Calculated properties

Formula  Symmetry  experimental value  Theory  Result
Cu2Nb3S6  P3m1, trigonal  -  r2SCAN+rVV10  energy above hull 106 meV/atom; cohesive energy 5.28 eV/atom; states at Fermi level 0.35 per eV per atom; unenhanced Sommerfeld coefficient 9.1 mJ/(mol K²); density 5.23 g/cm³
Yb3Ni13B2  P6/mmm, hexagonal  -  r2SCAN meta-GGA  energy above hull 6 meV/atom; cohesive energy 4.71 eV/atom; states at Fermi level 1.25 per eV per atom; unenhanced Sommerfeld coefficient 53.1 mJ/(mol K²); density 9.69 g/cm³
Hf2CrIn  P4/mmm, tetragonal  -  r2SCAN meta-GGA  energy above hull 104 meV/atom; cohesive energy 4.71 eV/atom; states at Fermi level 0.50 per eV per atom; unenhanced Sommerfeld coefficient 4.76 mJ/(mol K²); density 11.43 g/cm³; formation energy with spin-orbit coupling -0.066 eV/atom
EuSi6  Cmcm, orthorhombic  -  r2SCAN meta-GGA  energy above hull 146 meV/atom; cohesive energy 4.41 eV/atom; states at Fermi level 0.30 per eV per atom; unenhanced Sommerfeld coefficient 4.97 mJ/(mol K²); density 4.04 g/cm³
Fe2TaSi  Cmcm  -  r2SCAN meta-GGA  energy above hull 84 meV/atom; cohesive energy 5.80 eV/atom; states at Fermi level 0.63 per eV per atom; unenhanced Sommerfeld coefficient 5.96 mJ/(mol K²); density 10.18 g/cm³; formation energy with spin-orbit coupling -0.315 eV/atom
CaPt2InSn  P21/m, monoclinic  -  r2SCAN meta-GGA  energy above hull 41 meV/atom; cohesive energy 4.63 eV/atom; states at Fermi level 0.43 per eV per atom; unenhanced Sommerfeld coefficient 5.05 mJ/(mol K²); density 9.78 g/cm³; formation energy with spin-orbit coupling -0.779 eV/atom
Hf3NiRu2GaAl2  Amm2  -  r2SCAN meta-GGA  energy above hull 60 meV/atom; cohesive energy 5.83 eV/atom; states at Fermi level 0.54 per eV per atom; unenhanced Sommerfeld coefficient 11.52 mJ/(mol K²); density 10.47 g/cm³; formation energy with spin-orbit coupling -0.683 eV/atom
CrPd12Al3  P4/mmm, tetragonal  -  r2SCAN meta-GGA  energy above hull 36 meV/atom; cohesive energy 4.46 eV/atom; states at Fermi level 0.73 per eV per atom; unenhanced Sommerfeld coefficient 27.4 mJ/(mol K²); density 10.05 g/cm³
orthorhombic molybdenum nickel boride (Mo2NiB2)  -  density 8.836 g/cm³  r2SCAN meta-GGA  energy above hull 0.0 meV/atom; cohesive energy 6.16 eV/atom; states at Fermi level 0.35 per eV per atom; unenhanced Sommerfeld coefficient 4.15 mJ/(mol K²); density 8.85 g/cm³
La2MgAg3  P-3m1, trigonal  -  r2SCAN meta-GGA  energy above hull 42 meV/atom; cohesive energy 3.27 eV/atom; states at Fermi level 0.76 per eV per atom; unenhanced Sommerfeld coefficient 10.80 mJ/(mol K²); density 6.91 g/cm³
RbBeTiS3  Cmcm  -  r2SCAN meta-GGA  energy above hull 34 meV/atom; cohesive energy 4.47 eV/atom; states at Fermi level 0.14 per eV per atom; unenhanced Sommerfeld coefficient 1.92 mJ/(mol K²); density 3.10 g/cm³
CaScPd6  P4/mmm, tetragonal  -  r2SCAN meta-GGA  energy above hull 25 meV/atom; cohesive energy 4.53 eV/atom; states at Fermi level 0.73 per eV per atom; unenhanced Sommerfeld coefficient 13.76 mJ/(mol K²); density 9.15 g/cm³
RbKPaO4  I4mm, tetragonal  -  r2SCAN meta-GGA  energy above hull 99 meV/atom; cohesive energy 5.42 eV/atom; states at Fermi level 0.22 per eV per atom; unenhanced Sommerfeld coefficient 3.64 mJ/(mol K²); density 5.21 g/cm³; formation energy with spin-orbit coupling -2.702 eV/atom
Zr2TiRh2In3  Amm2  -  r2SCAN meta-GGA  energy above hull 20 meV/atom; cohesive energy 4.90 eV/atom; states at Fermi level 0.40 per eV per atom; unenhanced Sommerfeld coefficient 7.52 mJ/(mol K²); density 8.41 g/cm³
TiCuP2  P4/nmm, tetragonal  -  r2SCAN meta-GGA  energy above hull 75 meV/atom; cohesive energy 4.49 eV/atom; states at Fermi level 0.35 per eV per atom; unenhanced Sommerfeld coefficient 3.24 mJ/(mol K²); density 5.30 g/cm³
PaPuP2  R-3m, rhombohedral  -  r2SCAN meta-GGA  energy above hull 0.0 meV/atom; cohesive energy 5.61 eV/atom; states at Fermi level 0.68 per eV per atom; unenhanced Sommerfeld coefficient 6.44 mJ/(mol K²); density 9.84 g/cm³; formation energy with spin-orbit coupling -1.538 eV/atom